Computed values

Within r²SCAN+U+rVV10, HfV<sub>2</sub>O<sub>5</sub> (No. 63) is found to have a total magnetic moment per formula unit of 0.00 Bohr magnetons.
CaZr(AsO<sub>4</sub>)<sub>2</sub> (No. 119) was studied in HSE, where its total magnetization equals 0.00 μB per formula unit.
Within r²SCAN+rVV10, SiPSe (No. 4) is found to have a net magnetic moment of 0.00 μB per formula unit.
K<sub>2</sub>ScSbSe<sub>4</sub> (No. 166) was studied in r²SCAN+rVV10, where its magnetic moment equals 0.00 μB/formula unit.
Within r²SCAN+rVV10, MgIn<sub>2</sub>SnO<sub>6</sub> (No. 54) is found to have a total spin moment per formula unit of 0.00 μB.
Within r²SCAN, Hf<sub>3</sub>B<sub>4</sub>Se (No. 187) is found to have a magnetic moment of 0.00 μB/formula unit.
LiBaSb (No. 194) was studied in r²SCAN+rVV10, where its total spin moment per formula unit equals 0.00 μB.
Mg2Ni8P (P4/mmm) was studied in GGA-PBE (remark: another spin order may be lower), where its total magnetic moment equals 1.41 μB/formula unit.
Within r²SCAN, Nb<sub>2</sub>V<sub>5</sub>O<sub>10</sub> (No. 2) is found to have a total spin moment per formula unit of 0.00 μB.
CaZr2S3 (P63/mmc) was studied in r²SCAN, where its magnetic moment equals 0.00 μB/formula unit.
Within r²SCAN+rVV10, Zr<sub>3</sub>O<sub>4</sub>TeS (No. 99) is found to have a total spin moment of 0.00 μB per formula unit.
Ruddlesden-Popper Sr<sub>3</sub>Fe<sub>2</sub>O<sub>6</sub> was studied in r²SCAN, where its net moment equals 0.00 μB/formula unit.
BaCu<sub>5</sub>Si<sub>3</sub> (No. 63) was studied in r²SCAN, where its magnetic moment equals 0.00 μB per formula unit.
Within r²SCAN+rVV10, ZnH<sub>6</sub>C<sub>5</sub>O<sub>4</sub> (No. 13) is found to have a total spin moment per formula unit of 0.00 μB.
CsNa<sub>3</sub>Li<sub>12</sub>Si<sub>4</sub>O<sub>16</sub> (No. 87) was studied in r²SCAN, where its total magnetic moment per formula unit equals 0.00 Bohr magnetons.
LaV<sub>2</sub>Al<sub>20</sub> (No. 227) was studied in vdW-DF-cx, where its net magnetic moment equals 0.00 μB/formula unit.